| Compound | Space group | Theory | Unit-cell volume (28 atoms) [Å³] |
|---|---|---|---|
| O10 S1 Se1 Sn2 | C2 | MACE-MPA-0 (machine-learned potential) | 408.0 |